DFT results

[MACE-MPA-0+D3(BJ) (machine-learned potential)] Mg3Be3Zn2S8 (C2/m): unit cell volume = 523.9 Å³, number of formula units Z = 2
[PET-OMat-S (machine-learned potential)] La2PtAu (R-3m): volume of the conventional unit cell (hexagonal axes) = 347.2 Å³, number of formula units Z = 3, volume per atom = 28.93 Å³
[vdW-DF] HfGeO4 (I-4m2, tetragonal): conventional cell volume (12 atoms) = 158.6 Å³, volume per atom = 13.22 Å³
[PET-OMat-S (machine-learned potential)] InHf2C (R-3m, rhombohedral): cell volume V (hexagonal axes, Z = 3) = 213.3 Å³
[N12] KNa2AuSe2 (Pnnm): unit cell volume (12 atoms) = 324.3 Å³
[r2SCAN] Ga2MgY2 (P4/mbm, tetragonal): cell volume = 233.3 Å³, number of formula units Z = 2
[optB88-vdW] ZrIn2F6 (P-3m1, trigonal): volume of the conventional unit cell = 156.3 Å³, number of formula units Z = 1, volume per atom = 17.37 Å³
[r2SCAN] Ag6SiF12 (R-3, rhombohedral): cell volume (hexagonal axes, 57 atoms) = 819.7 Å³, volume per atom = 14.38 Å³
[r2SCAN] Sn2AuPd3Sb6 (R-3, rhombohedral): unit-cell volume (hexagonal axes) = 854.6 Å³, number of atoms in the cell = 36, volume per atom = 23.74 Å³
[r2SCAN] NaAsP2Se6 (R3, rhombohedral): unit cell volume (hexagonal axes, Z = 3) = 797.1 Å³
[MACE-MPA-0 (machine-learned potential)] Sn2Ge5C (P3m1): unit cell volume (Z = 1) = 183.7 Å³
[PBE] Ni (Im-3m): volume of the conventional unit cell = 21.94 Å³, number of atoms in the cell = 2